Computed values

[SCAN] Pt2Pd2GeSi [Pmmm]: cell volume V = 93.45 Å³, number of formula units Z = 1
[r2SCAN] protactinium fluoride (Pa2F9) [I-43m]: volume of the unit cell = 617.8 Å³, number of atoms in the cell = 44
[PBEsol] tantalum platinum silicide (TaPtSi) [Pnma]: unit-cell volume (12 atoms) = 179.1 Å³
[r2SCAN] calcium magnesium bismuth arsenide (Ca2MgBiAs) [Cmc2_1]: cell volume V (20 atoms) = 557.8 Å³
[r2SCANh] CsDyZnTe3 [Cmcm]: unit cell volume = 881.8 Å³, number of formula units Z = 4, volume per atom = 36.74 Å³
[r2SCAN+rVV10] cubic Laves phase Au2Bi: unit cell volume = 509.3 Å³, number of formula units Z = 8
[PBEsol] Ca-Co compound Ca8Co [Fm-3m]: cell volume (Z = 4) = 1307 Å³
[r2SCAN] ZnAlAsS [R3m]: cell volume V (hexagonal axes) = 259.1 Å³, number of atoms in the cell = 12, volume per atom = 21.59 Å³